| compound | space group | functional | result |
|---|---|---|---|
| Al₂AgLiSe₄ | I4̄2m | PET-OMAD-S (machine-learned potential) | conventional cell volume 372.4 Å³; number of formula units Z 2 |
| SrPbCd2O2S2 | P3m1 | rev-vdW-DF2 | unit cell volume (8 atoms) 178.6 Å³ |
| Y2NBi | P4/nmm | MACE-MPA-0 (machine-learned potential) | unit cell volume (Z = 2) 186.3 Å³; volume per atom 23.29 Å³ |
| TlRbCs₂Cl₄ | I4/mmm | HSE | unit cell volume 637.6 Å³; number of formula units Z 2 |
| MnCoBa₂O₆ | C2/m | r²SCAN+U | cell volume 513.6 Å³; number of atoms in the cell 40 |
| CuRb₂SbCl₆ | P3̄m1 | GGA-PBEsol | unit cell volume 270.9 Å³; number of formula units Z 1 |
| ZnRu₂Mo | P4/mmm | r²SCAN | conventional cell volume (Z = 1) 56.12 Å³ |
| Zn₂AgNiSr | Cmcm | GGA-PBEsol | volume of the conventional unit cell 382.6 Å³; number of formula units Z 4; volume per atom 19.13 Å³ |
| Bi₂Al₃₁Sb₁₅As₁₆ | P1 | HSEsol | cell volume (64 atoms) 1651 Å³; volume per atom 25.80 Å³ |
| Sn₂Cu₂Gd | P4/nmm | PBE+U | unit cell volume 210.0 Å³; number of formula units Z 2 |
| Au₄Ti | I4/m | r²SCAN | cell volume V 169.9 Å³; number of atoms in the cell 10 |
| W2MoReSe8 | Pm | LDA | unit cell volume 241.9 Å³; number of formula units Z 1 |